[r2SCAN meta-GGA] InPtCu2 (space group P4/mmm): volume per atom = 14.6 Å³ per atom
[HSE06+SOC] diantimony tritelluride (Sb2Te3) (space group P-3m1): intrinsic σ/τ along the a axis at 300 K = 0.033 ×10¹⁸ per Ω m s, intrinsic σ/τ along the a axis at 600 K = 0.50 ×10¹⁸ per Ω m s, intrinsic σ/τ along the a axis at 900 K = 1.9 ×10¹⁸ per Ω m s, c-axis electrical conductivity per relaxation time σ/τ of the undoped material at 300 K = 0.0060 ×10¹⁸ per Ω m s, c-axis electrical conductivity per relaxation time σ/τ of the undoped material at 600 K = 0.12 ×10¹⁸ per Ω m s, c-axis electrical conductivity per relaxation time σ/τ of the undoped material at 900 K = 0.54 ×10¹⁸ per Ω m s
[r2SCAN meta-GGA] Ca5NbN5 (space group Cm): closest Nb–N contact distance = 1.92 Å, closest Ca–N contact distance = 2.30 Å
[r2SCAN+rVV10] AuY6Te5 (space group C2/m): lightness (L*) = 60, CIELAB red-green coordinate a* = 6, CIELAB yellow-blue coordinate b* = 7, colour coordinate C* (CIELAB) = 9
[r2SCAN+rVV10] La3RbSe4 (space group P6_3/mmc): ΔHf = -2.17 eV atom⁻¹
[r2SCAN+rVV10] Pm-3n Mo3Si(111) on Pbam Pb3O4(110) (remark: this method failed a lab check: work of separation): interfacial work of separation = 3.18 J/m2
[r2SCAN meta-GGA] AlIrMg (space group P-62m): K0 = 131 GPa
[HISS] Ba3GeAlSn2 (space group Imm2), uniaxially strained by -3% along [100]: computed Eg = 0.00 eV
[r2SCAN+rVV10 with HSE06 band edges] GeTe(110) (Fm-3m) on top of Lu2Ti2O7(110) (Fd-3m): Ev(film) - Ev(substrate) = 3.72 eV, Ec(film) - Ec(substrate) = -0.27 eV
[r2SCAN meta-GGA] Zn4Si2O9H2 (space group Cm): number of electrons in occupied 2p states per O atom = 5.3, occupied O 2p band center relative to the valence band maximum = -2.80 eV
[r2SCAN meta-GGA] SnGa4O8 (space group C2/m): ΔHf = -2.03 eV atom⁻¹
[DFT (PBEsol)] PdNi3 (space group R-3m) (remark: without LO-TO splitting): maximum zone-center phonon frequency (no LO-TO splitting) = 296 cm-1
[HSE06 hybrid DFT] M'-type gadolinium orthotantalate, under biaxial strain of +1% in the (001) plane: lowest zone-center optical phonon frequency (negative if imaginary) = 99.13 cm-1
[PET-MAD-S 1.6 (machine-learned potential)] Cd2SPo (space group I-42d): isotropic shear modulus μ (Hill approximation) = 13.48 GPa, Young's modulus E in the Hill approximation = 36.81 GPa, elastic constant C11 = 56.52 GPa, elastic constant C12 = 39.97 GPa, elastic constant C13 = 40.44 GPa, elastic constant C33 = 55.12 GPa
[r2SCAN meta-GGA] Rb3KBe2Pb2 (space group Pm): crystal density = 4.091 g/cm3, mean nearest-neighbor separation = 3.047 Å, length of lattice vector a = 6.667 Å, b lattice parameter = 6.626 Å, lattice constant c = 7.137 Å, conventional unit cell angle β = 110.4 deg
[r2SCAN+DMFT at 600 K with a fixed double counting, paramagnetic] MgMn3CoNi3 (space group R-3m), double counting: fixed, kelvin: 600: paramagnetic DMFT band gap = 0.0 eV, largest long-lived local moment along one axis in paramagnetic DMFT = 3.47 μB, maximum DMFT instantaneous local moment √⟨m_z²⟩ = 3.64 μB